{"formula": "ScPtAlSi", "sg": "C2/m", "xc": "r2SCAN meta-GGA", "C44 [GPa]": 96.3, "C55 [GPa]": 69.1, "C66 [GPa]": 70.6, "C15 [GPa]": 2.5, "C25 [GPa]": 6.3, "C35 [GPa]": 13.3}
{"formula": "C₁₀H₁₂AgF₃N₂O₂", "sg": "P1̄", "xc": "r2SCAN+rVV10", "C24 [GPa]": 0.5, "C25 [GPa]": -1.2, "C26 [GPa]": -4.6, "C34 [GPa]": 6.7, "C35 [GPa]": -0.6, "C36 [GPa]": -7.6}
{"formula": "TiNb₅Mn₆", "sg": "Immm", "xc": "r2SCAN meta-GGA", "C11 [GPa]": 359, "C12 [GPa]": 115, "C13 [GPa]": 205, "C22 [GPa]": 449, "C23 [GPa]": 115, "C33 [GPa]": 358}
{"formula": "cubic Rb₂KHoF₆", "xc": "r2SCAN meta-GGA", "C11 [GPa]": 79.3, "C12 [GPa]": 8.9, "C44 [GPa]": 0.2}
{"formula": "Ti₃Mn₂Ga", "sg": "P4/mmm", "xc": "r2SCAN meta-GGA", "C11 [GPa]": 312, "C12 [GPa]": 91.0, "C13 [GPa]": 109, "C33 [GPa]": 255, "C44 [GPa]": 64.0, "C66 [GPa]": 80.4}
{"formula": "C₄H₁₄N₂O₁₁S₂U", "sg": "C2/c", "xc": "r2SCAN+rVV10", "C46 [GPa]": -6.0}
{"formula": "Na₄CuAgAs₂", "sg": "C2/m", "xc": "r2SCAN meta-GGA", "C46 [GPa]": -0.3}
{"formula": "Ag₂HfF₆", "sg": "P2₁/c", "xc": "r2SCAN meta-GGA", "C44 [GPa]": 6.6, "C55 [GPa]": 7.5, "C66 [GPa]": 6.3, "C15 [GPa]": 4.7, "C25 [GPa]": 5.0, "C35 [GPa]": 3.3}
{"formula": "La₂Rh₄InGe₃", "sg": "P4̄m2", "xc": "r2SCAN meta-GGA", "C11 [GPa]": 172, "C12 [GPa]": 109, "C13 [GPa]": 116, "C33 [GPa]": 171, "C44 [GPa]": 45.7, "C66 [GPa]": 42.7}
{"formula": "Sc₂Pt₄GaGe", "sg": "Amm2", "xc": "r2SCAN meta-GGA", "C44 [GPa]": 88.0, "C55 [GPa]": 63.3, "C66 [GPa]": 71.6}
{"formula": "MnTiTe₃", "sg": "R3̄", "xc": "r2SCAN+rVV10", "C11 [GPa]": 79.9, "C12 [GPa]": 33.5, "C13 [GPa]": 34.8, "C33 [GPa]": 78.1, "C44 [GPa]": 31.0, "C14 [GPa]": -5.5}
{"formula": "MgHfZnIn", "sg": "Pmmm", "xc": "r2SCAN meta-GGA", "C11 [GPa]": 152, "C12 [GPa]": 69.9, "C13 [GPa]": 60.5, "C22 [GPa]": 159, "C23 [GPa]": 40.6, "C33 [GPa]": 140}
{"formula": "Hf₂SeS₃", "sg": "P3̄m1", "xc": "r2SCAN+rVV10", "C11 [GPa]": 145, "C12 [GPa]": 27.5, "C13 [GPa]": 8.1, "C33 [GPa]": 36.0, "C44 [GPa]": 10.1, "C14 [GPa]": 3.0}
{"formula": "SrGe₂O₅", "sg": "Cmce", "xc": "r2SCAN meta-GGA", "C44 [GPa]": 35.3, "C55 [GPa]": 43.4, "C66 [GPa]": 85.2}
{"formula": "MgZr₃Ti₂", "sg": "P4/mmm", "xc": "r2SCAN meta-GGA", "C11 [GPa]": 156, "C12 [GPa]": 38.3, "C13 [GPa]": 54.5, "C33 [GPa]": 132, "C44 [GPa]": 51.5, "C66 [GPa]": 23.6}
{"formula": "La₂ZnMnO₆", "sg": "C2/m", "xc": "r2SCAN+U", "C11 [GPa]": 288, "C12 [GPa]": 109, "C13 [GPa]": 123, "C22 [GPa]": 296, "C23 [GPa]": 113, "C33 [GPa]": 285}
{"formula": "Cs₂Rb₂RhO₄", "sg": "C2/m", "xc": "r2SCAN meta-GGA", "C46 [GPa]": 0.6}
{"formula": "AgCr₂O₆", "sg": "P1̄", "xc": "r2SCAN+U", "C24 [GPa]": -1.3, "C25 [GPa]": -1.9, "C26 [GPa]": 5.4, "C34 [GPa]": 0.2, "C35 [GPa]": 5.6, "C36 [GPa]": -0.2}
{"formula": "C14H18O6", "sg": "P-1", "xc": "r2SCAN+rVV10", "C24 [GPa]": -19.9, "C25 [GPa]": 13.6, "C26 [GPa]": -12.7, "C34 [GPa]": -14.9, "C35 [GPa]": 8.9, "C36 [GPa]": -8.3}
{"formula": "Mg₂Ir₂B", "sg": "Cmmm", "xc": "r2SCAN meta-GGA", "remark": "elastically unstable", "C44 [GPa]": -27.0, "C55 [GPa]": 95.6, "C66 [GPa]": 12.8}
{"formula": "SrPbGeO₄", "sg": "P2₁2₁2₁", "xc": "r2SCAN meta-GGA", "C44 [GPa]": 38.7, "C55 [GPa]": 44.1, "C66 [GPa]": 29.9}
{"formula": "BaMg13", "sg": "Fm-3c", "xc": "r2SCAN meta-GGA", "C11 [GPa]": 78.0, "C12 [GPa]": 11.5, "C44 [GPa]": 21.3}
{"formula": "CaN₂F₂", "sg": "C2/m", "xc": "r2SCAN+rVV10", "remark": "elastically unstable", "C11 [GPa]": 76.9, "C12 [GPa]": 22.3, "C13 [GPa]": 5.5, "C22 [GPa]": 75.0, "C23 [GPa]": 9.0, "C33 [GPa]": 12.5}
{"formula": "BaAg₂GeSe₂S₂", "sg": "C2", "xc": "r2SCAN+rVV10 and r2SCAN", "C46 [GPa]": -4.2}
{"formula": "La₄Sb₂N₂Se", "sg": "C2/m", "xc": "r2SCAN+rVV10", "C46 [GPa]": -2.0}
{"formula": "La₈Rh₅Au", "sg": "I4̄", "xc": "r2SCAN meta-GGA", "C16 [GPa]": -1.2}
{"formula": "Cu₉O₂(PO₄)₄(OH)₂", "sg": "P1̄", "xc": "r2SCAN meta-GGA", "C24 [GPa]": -7.6, "C25 [GPa]": -7.6, "C26 [GPa]": -14.7, "C34 [GPa]": -22.2, "C35 [GPa]": 2.2, "C36 [GPa]": 0.5}
{"formula": "HfZr4Fe5", "sg": "P4/mmm", "xc": "r2SCAN meta-GGA", "C11 [GPa]": 260, "C12 [GPa]": 70.2, "C13 [GPa]": 60.5, "C33 [GPa]": 259, "C44 [GPa]": 41.8, "C66 [GPa]": 50.2}
{"formula": "MgGa₂Te₂Se₂", "sg": "C2", "xc": "r2SCAN+rVV10 and r2SCAN", "C11 [GPa]": 74.1, "C12 [GPa]": 31.1, "C13 [GPa]": 14.3, "C22 [GPa]": 49.0, "C23 [GPa]": 30.4, "C33 [GPa]": 55.4}
{"formula": "Ho₂Au", "sg": "Pnma", "xc": "r2SCAN meta-GGA", "C44 [GPa]": 35.8, "C55 [GPa]": 12.8, "C66 [GPa]": 34.9}
{"formula": "Mg₂PdZn₅", "sg": "I4/mmm", "xc": "r2SCAN meta-GGA", "C11 [GPa]": 144, "C12 [GPa]": 45.3, "C13 [GPa]": 71.8, "C33 [GPa]": 109, "C44 [GPa]": 46.2, "C66 [GPa]": 0.9}
{"formula": "C₁₄H₂₄Cl₂N₄O₁₀", "sg": "P1̄", "xc": "r2SCAN+rVV10", "C24 [GPa]": -2.5, "C25 [GPa]": 0.4, "C26 [GPa]": 4.6, "C34 [GPa]": 2.9, "C35 [GPa]": 0.8, "C36 [GPa]": -2.7}